Calculated properties

Crystal, Symmetry, Method, Result
GaAl2P2Sb, I-4m2, LDA, electron effective mass 0.34 m₀
YK3Sb2O6, "P-3m1, trigonal", r2SCAN, E_hull 0.0 meV atom⁻¹; cohesion energy 4.58 eV per atom; density ρ 4.04 g/cm^3; DFT+SOC formation energy -2.175 eV per atom
Ca2HgSSe2, Cmc21, M05, computed Eg^dir 3.651 eV
CaZnTe2O6, "C2/c, monoclinic", r²SCAN+rVV10, 1D u_rms(Ca) at 0 K 0.052 Å; 1D u_rms(Zn) at 0 K 0.048 Å; 1D u_rms(Te) at 0 K 0.038 Å; 1D u_rms(O) at 0 K 0.068 Å